Compound  Space group  System  Functional  Remark  Result
tetragonal BaNbRhAs2(100) slab  I-4m2  d_slab = 10.2 Å  r²SCAN+SOC  -  D(E) averaged from about 0.2 eV below to about 0.2 eV above E_F 0.516 states/eV per atom
orthorhombic PdAu(100) slab  Pmma  d_slab = 9.3 Å  MS1  -  D(E) averaged from about 0.2 eV below to about 0.2 eV above E_F 0.851 states/eV per atom
monoclinic Cs4CuHgAs2  C2/m  -  WC  -  D(E) averaged from about 0.2 eV below to about 0.2 eV above E_F 0.532 states/eV per atom
orthorhombic Ta2Mo2CN  Imm2  -  DFT (r2SCAN)  -  D(E) averaged from about 0.2 eV below to about 0.2 eV above E_F 0.425 states/eV per atom; intraband plasma frequency ω_p (isotropic average) 4.316 eV; mean ρ_0 × λ over crystal directions 12.31 10⁻¹⁶ Ω m²
HfIrPd  Cmcm  -  hybrid DFT (HSE06)  -  D(E) averaged from about 0.2 eV below to about 0.2 eV above E_F 0.406 states/eV per atom
MgTiAu2Si2  P-6m2  on the lattice of MgScAu2Si2  hybrid DFT (HSE06)  -  D(E) averaged from about 0.2 eV below to about 0.2 eV above E_F 0.237 states/eV per atom; largest local spin magnetic moment μ_spin 0.075 Bohr magnetons
cubic Zn2Si  Fm-3m  (001) biaxial strain, ε = +1%  DFT (r2SCAN)  -  D(E) averaged from about 0.2 eV below to about 0.2 eV above E_F 0.192 states/eV per atom; average electron speed at the Fermi level 10.14 10⁵ m/s; energy difference ΔE with respect to the unstrained lattice 0.916 meV atom⁻¹; average in-plane stress (tensile positive) 0.922 GPa
rhombohedral In3Te4  R-3m  +1.5% [1-100] uniaxial strain  rev-vdW-DF2  -  D(E) averaged from about 0.2 eV below to about 0.2 eV above E_F 0.228 states/eV per atom
monoclinic LaZnSn2  P21/m  -  SOGGA  -  D(E) averaged from about 0.2 eV below to about 0.2 eV above E_F 0.437 states/eV per atom
tetragonal SrAgPdSi2  I-4m2  -  r²SCAN+SOC  -  D(E) averaged from about 0.2 eV below to about 0.2 eV above E_F 0.402 states/eV per atom
tetragonal Y2Ag2Sn(100) slab  P4/mbm  d_slab = 7.6 Å  DFT (r2SCAN)  doubtful  D(E) averaged from about 0.2 eV below to about 0.2 eV above E_F 0.788 states/eV per atom
B19 WIr  -  -  r²SCAN+SOC  -  D(E) averaged from about 0.2 eV below to about 0.2 eV above E_F 0.597 states/eV per atom; average electron speed at the Fermi level 5.398 10⁵ m/s